When MgZn2Bi2 (P-3m1) is calculated with WC, the volume of the conventional unit cell (5 atoms) is 124.7 Å³.